Computed values

Within r2SCAN shifted to the HSE06 gap with spin–orbit coupling, Tl₂UO₂Cl₄ in C2/m is found to have a long-wavelength index of refraction of 1.94, a high-frequency dielectric constant of 3.76, a n(589 nm) of 2.00, a long-wavelength refractive-index anisotropy of 0.045, a Δn(589 nm) of 0.070 and a reciprocal dispersive power of 21.
C₁₀H₈FNO₄ in P-1 was studied in r2SCAN+rVV10 shifted to the HSE06 gap, where its long-wavelength index of refraction equals 1.96, its high-frequency dielectric constant equals 3.84, its n(589 nm) equals 2.32, its long-wavelength refractive-index anisotropy equals 0.921, its Δn(589 nm) equals 1.670 and its direct-transition absorption onset at α = 1 × 10⁴ cm⁻¹ equals 2.48 eV.
RbTiVBr₆ in C2/c was studied in r2SCAN+U+rVV10 shifted to the HSE06 gap, where its long-wavelength index of refraction equals 1.84, its high-frequency dielectric constant equals 3.37, its n(589 nm) equals 1.95, its long-wavelength refractive-index anisotropy equals 0.050, its Δn(589 nm) equals 0.139 and its direct-transition absorption onset at α = 1 × 10⁴ cm⁻¹ equals 2.23 eV.
rhodium hexafluoride (RhF₆) in Pnma was studied in r2SCAN+rVV10 shifted to the HSE06 gap, where its long-wavelength index of refraction equals 2.08, its high-frequency dielectric constant equals 4.33, its n(589 nm) equals 2.27, its long-wavelength refractive-index anisotropy equals 0.019, its Δn(589 nm) equals 0.041 and its reciprocal dispersive power equals 5.6.
RbGdMgSe3 in Cmcm was studied in r2SCAN+rVV10 shifted to the HSE06 gap, where its long-wavelength index of refraction equals 2.19, its high-frequency dielectric constant equals 4.79, its n(589 nm) equals 2.30, its long-wavelength refractive-index anisotropy equals 0.109, its Δn(589 nm) equals 0.142 and its reciprocal dispersive power equals 14.
Within r2SCAN+rVV10 shifted to the HSE06 gap, LuNb₆Cl₁₈ in R-3 is found to have a long-wavelength index of refraction of 2.46, a high-frequency dielectric constant of 6.04, a n(589 nm) of 2.60 and a long-wavelength refractive-index anisotropy of 0.004.
calcium telluride (CaTe) in P6₃/mmc was studied in r2SCAN+rVV10 shifted to the HSE06 gap, where its long-wavelength index of refraction equals 2.40, its high-frequency dielectric constant equals 5.78, its n(589 nm) equals 2.57, its long-wavelength refractive-index anisotropy equals 0.025, its Δn(589 nm) equals 0.020 and its direct-transition absorption onset at α = 1 × 10⁴ cm⁻¹ equals 3.11 eV.
Within r2SCAN+U shifted to the HSE06 gap, Tl3Cd2VF9 in P-3m1 is found to have a long-wavelength index of refraction of 1.78, a high-frequency dielectric constant of 3.17, a n(589 nm) of 1.81, a long-wavelength refractive-index anisotropy of 0.008, a Δn(589 nm) of 0.001 and a direct-transition absorption onset at α = 1 × 10⁴ cm⁻¹ of 2.91 eV.
CaZnPF in P4/nmm was studied in r2SCAN shifted to the HSE06 gap, where its long-wavelength index of refraction equals 2.61, its high-frequency dielectric constant equals 6.79, its n(589 nm) equals 2.81, its long-wavelength refractive-index anisotropy equals 0.198, its Δn(589 nm) equals 0.278 and its direct-transition absorption onset at α = 1 × 10⁴ cm⁻¹ equals 3.35 eV.
LiNd₂FeO₆ in R-3 was studied in r2SCAN+U shifted to the HSE06 gap, where its long-wavelength index of refraction equals 2.49, its high-frequency dielectric constant equals 6.21, its n(589 nm) equals 2.73, its long-wavelength refractive-index anisotropy equals 0.027, its Δn(589 nm) equals 0.019 and its reciprocal dispersive power equals 6.3.
Within r2SCAN shifted to the HSE06 gap, Ba2PdHfO6 in Fm-3m is found to have a long-wavelength index of refraction of 2.35, a high-frequency dielectric constant of 5.52, a n(589 nm) of 2.48, a reciprocal dispersive power of 12, a direct-transition absorption onset at α = 1 × 10⁴ cm⁻¹ of 2.98 eV and a calculated offset of the absorption onset above the band gap of 0.09 eV.
Within r2SCAN+U shifted to the HSE06 gap, CsV2P5O16 in Pc is found to have a long-wavelength index of refraction of 1.61, a high-frequency dielectric constant of 2.60, a n(589 nm) of 1.63, a long-wavelength refractive-index anisotropy of 0.018, a Δn(589 nm) of 0.020 and a reciprocal dispersive power of 46.
Within r2SCAN+rVV10 shifted to the HSE06 gap, CuMnP₂S₆ in C2 is found to have a long-wavelength index of refraction of 3.57, a high-frequency dielectric constant of 12.7, a long-wavelength refractive-index anisotropy of 2.208, a Δn(589 nm) of 2.293 and a direct-transition absorption onset at α = 1 × 10⁴ cm⁻¹ of 1.14 eV.
KBa₂PuO₆ in P2₁/c was studied in r2SCAN shifted to the HSE06 gap, where its long-wavelength index of refraction equals 2.02, its high-frequency dielectric constant equals 4.07, its n(589 nm) equals 2.10, its long-wavelength refractive-index anisotropy equals 0.022, its Δn(589 nm) equals 0.022 and its reciprocal dispersive power equals 16.
K₂FeO₃ in C2/c was studied in r2SCAN+U shifted to the HSE06 gap, where its long-wavelength index of refraction equals 1.99, its high-frequency dielectric constant equals 3.97, its n(589 nm) equals 2.22, its long-wavelength refractive-index anisotropy equals 0.341, its Δn(589 nm) equals 0.521 and its direct-transition absorption onset at α = 1 × 10⁴ cm⁻¹ equals 2.25 eV.
Within r2SCAN shifted to the HSE06 gap, alpha-Mg2P2O7 in P21/c is found to have a long-wavelength index of refraction of 1.60, a high-frequency dielectric constant of 2.56, a n(589 nm) of 1.61, a long-wavelength refractive-index anisotropy of 0.011, a Δn(589 nm) of 0.011 and a reciprocal dispersive power of 89. Experimentally, it has a refractive index of 1.6 (mean refractive index).